Within PBEsol, scheelite-type strontium molybdate ((100) plane strained biaxially by +1.5%) is found to have an energy relative to the unstrained cell of 2.037 meV/atom and a mean in-plane stress, positive in tension of 1.498 GPa.

MgCd$_4$Se$_5$ in R3m, #160 (under biaxial strain of +2.4% in the (0001) plane, other dimensions fixed) was studied in r2SCAN, where its energy relative to the unstrained cell equals 11.43 meV/atom and its mean in-plane stress, positive in tension equals 2.557 GPa.

Within PET-MAD-S 1.6 (machine-learned potential), Cs$_2$PbCl$_2$At$_2$ in I4/mmm, #139 (+2% axial strain in the [110] direction) is found to have an energy relative to the unstrained cell of 1.374 meV/atom and a uniaxial stress, positive in tension of 0.477 GPa.

YAgSeS in P3m1, #156 (under biaxial strain of +1% in the (0001) plane, other dimensions fixed) was studied in MS-B86bl, where its energy relative to the unstrained cell equals 1.801 meV/atom and its mean in-plane stress, positive in tension equals 1.263 GPa.

9R-barium ruthenate (-3.6% axial strain in the [11$\bar{2}$0] direction) was studied in r2SCAN+SOC, where its energy relative to the unstrained cell equals 8.965 meV/atom and its uniaxial stress, positive in tension equals -5.814 GPa.

Ge3Si in P3m1 (+1% biaxial strain in the (0001) plane) was studied in PET-OMat-S (machine-learned potential), where its energy relative to the unstrained cell equals 2.295 meV/atom and its mean in-plane stress, positive in tension equals 1.579 GPa.

HgIn$_4$Sb$_4$Se in R3m, #160 (-0.8% axial strain in the [11$\bar{2}$0] direction) was studied in SOGGA, where its energy relative to the unstrained cell equals 0.276 meV/atom and its uniaxial stress, positive in tension equals -0.370 GPa.

Within PBEsol, Cd$_3$ZnS$_3$Te in Pm, #6 (under biaxial strain of +1% in the (010) plane, other dimensions fixed) is found to have an energy relative to the unstrained cell of 2.030 meV/atom and a mean in-plane stress, positive in tension of 1.255 GPa.

MnSn2 in I4/mcm (+2.4% uniaxial strain along [001]) was studied in PBEsol, where its energy relative to the unstrained cell equals 5.515 meV/atom and its uniaxial stress, positive in tension equals 3.793 GPa.

Within PET-OMat-S (machine-learned potential), InGa$_2$P$_2$As in I$\bar{4}$m2, #119 ((001) plane strained biaxially by +1.2%) is found to have an energy relative to the unstrained cell of 2.082 meV/atom and a mean in-plane stress, positive in tension of 1.151 GPa.

Cd$_3$Zn$_2$Te$_5$ in Cm, #8 ((100) plane strained biaxially by +0.8%) was studied in r2SCAN, where its energy relative to the unstrained cell equals 0.773 meV/atom and its mean in-plane stress, positive in tension equals 0.560 GPa.

Pd$_8$Ni$_3$Pt in P1, #1 (+0.8% axial strain in the [100] direction) was studied in EAM (force field), where its energy relative to the unstrained cell equals 0.338 meV/atom and its uniaxial stress, positive in tension equals 0.967 GPa.

epsilon-bismuth(III) oxide in Pccn, #56 ((001) plane strained biaxially by -2.4%) was studied in CHGNet 0.3.0 (machine-learned potential) (remark: doubtful: it relaxed to a cell whose proportions differ from the given one's by over 8%), where its energy relative to the unstrained cell equals 4.376 meV/atom and its mean in-plane stress, positive in tension equals -1.493 GPa.

Within PET-MAD-S 1.6 (machine-learned potential), KTlAu$_2$I$_4$ in I222, #23 (under biaxial strain of -3.6% in the (010) plane, other dimensions fixed) is found to have an energy relative to the unstrained cell of 9.271 meV/atom and a mean in-plane stress, positive in tension of -1.178 GPa.

Within PET-OMAD-S+D3(BJ) (machine-learned potential), KInS$_2$ in Pna2$_1$, #33 ((100) plane strained biaxially by +1%) is found to have an energy relative to the unstrained cell of 1.122 meV/atom and a mean in-plane stress, positive in tension of 0.699 GPa.

Ge2SnSiO8 in Pmmm (-2% uniaxial strain along [001]) was studied in MACE-MPA-0 (machine-learned potential), where its energy relative to the unstrained cell equals 5.035 meV/atom and its uniaxial stress, positive in tension equals -8.319 GPa.